Calculated properties

We ran SevenNet-l3i5 (machine-learned potential) on AlGa2PAs2 (space group I-4m2, #119) and found that its cell volume V is 271.2 Å³, its number of formula units Z is 2 and its volume per atom is 22.60 Å³. When CdZn2SSe2 (space group Imm2, #44) is calculated with PET-MAD-S 1.6+D3(BJ) (machine-learned potential), the cell volume V (12 atoms) is 277.0 Å³. When Mo3(P2O7)2 (space group P-1, #2) is calculated with r2SCAN+U, the cell volume V is 273.2 Å³ and the number of atoms in the cell is 21. When BaAgGa3 (space group I4mm, #107) is calculated with r²SCAN, the cell volume V is 229.6 Å³ and the number of formula units Z is 2. When RaLaCo2O5 (space group C2/m, #12) is calculated with r2SCAN+U, the cell volume V (Z = 4) is 505.8 Å³. We ran PBE on PtAl2 (space group I4/mmm, #139) and found that its cell volume V is 92.01 Å³, its number of formula units Z is 2 and its volume per atom is 15.33 Å³. We ran PBEsol on ordered Al0.25In0.75P0.5As0.5 (space group Pm, #6) and found that its cell volume V (8 atoms) is 202.5 Å³. When kawazulite (Bi2Te2Se) is calculated with r2SCAN+rVV10, the cell volume V (hexagonal axes) is 498.2 Å³ and the number of formula units Z is 3. We ran r2SCAN+rVV10 on CsAgTe (space group P63/mmc, #194) and found that its cell volume V (6 atoms) is 219.7 Å³ and its volume per atom is 36.62 Å³. When YGaAl2N4 (space group C2/m, #12) is calculated with PET-OMat-S (machine-learned potential), the cell volume V is 166.5 Å³ and the number of atoms in the cell is 16. When ordered AgInTe0.5S1.5 (space group C2, #5) is calculated with r²SCAN, the cell volume V (16 atoms) is 427.2 Å³. We ran HSE06 on Li4Ca2Cu6As4S13 (space group I-42m, #121) and found that its cell volume V (Z = 2) is 1256 Å³. We ran r2SCAN+rVV10 on CrSiS3 (space group C2/m, #12) and found that its cell volume V (Z = 4) is 378.0 Å³. We ran r²SCAN on Ti2ZrC3 (space group Immm, #71) and found that its cell volume V (12 atoms) is 134.0 Å³. We ran AM05 on Gd(NO3)(OH)2 (space group P21, #4) and found that its cell volume V (Z = 2) is 184.1 Å³. We ran r²SCAN on Ca5Au6 (space group Immm, #71) and found that its cell volume V (Z = 2) is 563.2 Å³ and its volume per atom is 25.60 Å³.